DFT results

According to r²SCAN, Ti4ScN5 [Immm] has a G-modulus of 195 GPa and a Young's modulus E of 473 GPa.

At the r²SCAN level, Pd9Mn2Nb [P4/mmm] shows a G-modulus of 67.7 GPa, a Young's modulus E of 180 GPa, a Poisson ratio of 0.33, a theoretical density of 10.7 g/cc, a bulk modulus of 174 GPa and a universal anisotropic index of 1.1.

According to r²SCAN, V2BaTeO8 [P21/c] has a G-modulus of 21.5 GPa, a Young's modulus E of 54.9 GPa, a Poisson ratio of 0.27, a theoretical density of 4.55 g/cc, a bulk modulus of 38.1 GPa and a universal anisotropic index of 0.97.

At the r2SCAN+rVV10 level, MnTeSe4 [C2/m] shows a G-modulus of 16.2 GPa, a Young's modulus E of 41.9 GPa, a Poisson ratio of 0.29, a theoretical density of 5.64 g/cc, a bulk modulus of 29.5 GPa and a universal anisotropic index of 3.4.